Computed values

We ran r²SCAN on ordered AgGa0.5Al0.5Se2 (I-4) and found that its unit cell volume (16 atoms) is 395.8 Å³. When CaCuFe2O5 (P2_1/m) is calculated with r²SCAN, the unit cell volume is 188.6 Å³, the number of formula units Z is 2 and the volume per atom is 10.48 Å³. When Y6P3TeSe2 (C2/m) is calculated with r²SCAN, the unit cell volume (Z = 2) is 583.6 Å³. We ran PBE on Pd6GeSi2 (P-62m) and found that its unit-cell volume (Z = 1) is 133.3 Å³. When Rb7O2Br3 (I4/mmm) is calculated with r2SCAN+rVV10, the conventional cell volume (Z = 2) is 811.7 Å³ and the volume per atom is 33.82 Å³. When Cs3Rb5O4 (Cm) is calculated with r²SCAN (remark: doubtful: it relaxed to a cell whose proportions differ from the given one's by over 8%), the unit cell volume is 749.7 Å³ and the number of formula units Z is 2. When ZrC (P-6m2) is calculated with r2SCAN+rVV10, the volume of the unit cell (Z = 1) is 27.02 Å³ and the volume per atom is 13.51 Å³. When Sc2RuFeO6 (R3) is calculated with PBEsol, the volume of the conventional unit cell (hexagonal axes, Z = 3) is 323.7 Å³.